Calculated properties

We ran PBEsol on TiIr7 [Fm-3m] (-1% biaxial strain parallel to (001)) and found that its DOS within ~0.2 eV of EF is 0.603 states/eV per atom, its strain energy Es is 5.871 meV per atom and its average in-plane stress (tensile positive) is -6.798 GPa.

When HfAu2In [P4/mmm] is calculated with r²SCAN, the DOS within ~0.2 eV of EF is 0.609 states/eV per atom, the average Fermi velocity is 5.287 10⁵ m/s, the Drude ħω_p (rms average over x, y and z) is 5.796 eV, the ωp (basal plane) is 5.933 eV, the free-carrier plasma energy in the c direction is 5.511 eV and the direction-averaged ρλ is 10.63 10⁻¹⁶ Ω m².

We ran r²SCAN on the (111) surface of BaBi3 [Pm-3m] (11.7 Å film) and found that its DOS within ~0.2 eV of EF is 0.541 states/eV per atom.

We ran AM05 on ordered HgS0.4Se0.4Te0.2 [C2/m] (lattice fixed to that of Pb5S2Se2Te) (remark: doubtful: a control may not isolate what it is meant to, or may not be quite as described) and found that its DOS within ~0.2 eV of EF is 0.128 states/eV per atom.

When ordered Hf1.5Zr0.5Al [P-3m1] is calculated with r²SCAN, the DOS within ~0.2 eV of EF is 0.826 states/eV per atom, the Drude ħω_p (rms average over x, y and z) is 3.892 eV, the ωp (basal plane) is 3.561 eV, the free-carrier plasma energy in the c direction is 4.482 eV, the direction-averaged ρλ is 12.82 10⁻¹⁶ Ω m² and the basal-plane ρλ is 14.66 10⁻¹⁶ Ω m².

When Al4NAs3 [Amm2] (biaxially strained by +3% in the (010) plane, cell otherwise fixed) is calculated with vdW-DF-cx (remark: doubtful: the average over energy may be far from the value at the Fermi level itself, and can even change the other way), the DOS within ~0.2 eV of EF is 0.122 states/eV per atom.

We ran r²SCAN on KBaRu2O6 [Pmmm] and found that its DOS within ~0.2 eV of EF is 0.284 states/eV per atom, its electron spin polarization in an energy window around EF is 11.07 % and its largest local spin magnetic moment μ_spin is 1.398 μ_B.

We ran LDA on CaScSb2 [I4/mmm] and found that its DOS within ~0.2 eV of EF is 0.770 states/eV per atom.

We ran PBEsol on HfCoNiSi3 [R3m] and found that its DOS within ~0.2 eV of EF is 0.351 states/eV per atom, its G_Hill is 63.39 GPa, its polycrystalline Young's modulus (Hill) is 169.1 GPa, its elastic constant C11 is 270.9 GPa, its elastic constant C12 is 111.3 GPa and its elastic constant C13 is 124.2 GPa.

When Sc2HfN3 [P-3m1] is calculated with HSE06, the DOS within ~0.2 eV of EF is 0.143 states/eV per atom, the G_Hill is 184.2 GPa, the polycrystalline Young's modulus (Hill) is 438.7 GPa, the elastic constant C11 is 486.8 GPa, the elastic constant C12 is 113.2 GPa and the elastic constant C13 is 112.4 GPa.

When TaIr3Al2 [P4/mmm] (at 5 GPa) is calculated with r²SCAN, the DOS within ~0.2 eV of EF is 0.249 states/eV per atom, the G_Hill is 156.5 GPa, the polycrystalline Young's modulus (Hill) is 398.1 GPa, the elastic constant C11 is 516.8 GPa, the elastic constant C12 is 160.0 GPa and the elastic constant C13 is 200.2 GPa.

We ran LDA on Ru4IrCo [P3m1] (-2.4% uniaxial strain along [11-20], other dimensions held) and found that its DOS within ~0.2 eV of EF is 0.890 states/eV per atom, its electron spin polarization in an energy window around EF is -2.58 % and its largest local spin magnetic moment μ_spin is 1.041 μ_B.

We ran HSE06 on the (100) Au3SbBi2 surface [Cmcm] (20.4-Å-thick slab) and found that its DOS within ~0.2 eV of EF is 0.393 states/eV per atom.

We ran PBEsol on NiZrGeAs [P4/nmm] (shear strain of +1.5% between the [110] and [001] directions) and found that its DOS within ~0.2 eV of EF is 0.766 states/eV per atom, its electron spin polarization in an energy window around EF is -15.54 %, its largest local spin magnetic moment μ_spin is 0.115 μ_B, its strain energy Es is 1.084 meV per atom and its shearing stress is 1.488 GPa.

We ran r2SCAN-L on MoFeCoPb [F-43m] and found that its DOS within ~0.2 eV of EF is 0.783 states/eV per atom, its average Fermi velocity is 2.012 10⁵ m/s, its electron spin polarization in an energy window around EF is 90.40 % and its largest local spin magnetic moment μ_spin is 1.390 μ_B.

When a nanosheet of Hf2VSe3Te3 [Cm] (1 ML) is calculated with rVV10, the DOS within ~0.2 eV of EF is 0.484 states/eV per atom, the electron spin polarization in an energy window around EF is 72.47 % and the largest local spin magnetic moment μ_spin is 1.482 μ_B.

When GaS [P63/mmc] (hexagonal wurtzite as starting point) is calculated with LDA (remark: doubtful), the DOS within ~0.2 eV of EF is 0.397 states/eV per atom.

When ZrMo3C2N2 [Pmmm] is calculated with PBEsol, the DOS within ~0.2 eV of EF is 0.645 states/eV per atom.

We ran r²SCAN on V2Pt [Fmmm] and found that its DOS within ~0.2 eV of EF is 1.119 states/eV per atom and its average Fermi velocity is 3.010 10⁵ m/s.

When rutile RuO2 (biaxially strained by -2.25% in the (001) plane, cell otherwise fixed) is calculated with WC, the DOS within ~0.2 eV of EF is 0.536 states/eV per atom.

When Y2Au3Si [Pmm2] is calculated with r²SCAN, the DOS within ~0.2 eV of EF is 0.412 states/eV per atom.

We ran LDA on FeNi5 [Cmmm] and found that its DOS within ~0.2 eV of EF is 0.991 states/eV per atom, its electron spin polarization in an energy window around EF is -67.83 % and its largest local spin magnetic moment μ_spin is 2.763 μ_B.

We ran r²SCAN on In4NPAs2 [P3m1] (biaxially strained by +3% in the (10-10) plane, cell otherwise fixed) and found that its DOS within ~0.2 eV of EF is 0.095 states/eV per atom, its strain energy Es is 20.42 meV per atom and its average in-plane stress (tensile positive) is 4.175 GPa.

We ran r2SCAN+rVV10 on HfVS3Te [P3m1] (-3% biaxial strain parallel to (0001)) and found that its DOS within ~0.2 eV of EF is 0.365 states/eV per atom, its electron spin polarization in an energy window around EF is 65.25 %, its largest local spin magnetic moment μ_spin is 1.554 μ_B, its strain energy Es is 18.12 meV per atom and its average in-plane stress (tensile positive) is -4.555 GPa.

We ran r2SCAN-L on Ti2PdSb3 [P-4m2] and found that its DOS within ~0.2 eV of EF is 0.661 states/eV per atom.

We ran r2SCAN+rVV10 on Ti2Au [I4/mmm] and found that its DOS within ~0.2 eV of EF is 0.422 states/eV per atom and its average Fermi velocity is 4.296 10⁵ m/s.

We ran PBEsol on ordered In0.5Al0.5P0.5Sb0.5 [R3m] (lattice fixed to that of GaAlPSb) and found that its DOS within ~0.2 eV of EF is 0.122 states/eV per atom.

When the (100) V3PtN surface [C2/m] (17.6-Å-thick slab) is calculated with r²SCAN, the DOS within ~0.2 eV of EF is 0.812 states/eV per atom.

When the (100) surface of ScHfIr2 [I4/mmm] (4.4 Å film) is calculated with optB88-vdW, the DOS within ~0.2 eV of EF is 0.620 states/eV per atom.

We ran PBEsol on the (110) Ag4Si surface [P-421c] (7.7-Å-thick slab) (remark: doubtful) and found that its DOS within ~0.2 eV of EF is 0.256 states/eV per atom.

When Zr4NbC3N2 [R-3m] is calculated with PBEsol, the DOS within ~0.2 eV of EF is 0.239 states/eV per atom.

We ran r2SCAN+SOC on the (100) TaV5C4 surface [C2/m] (12.3-Å-thick slab) and found that its DOS within ~0.2 eV of EF is 0.798 states/eV per atom.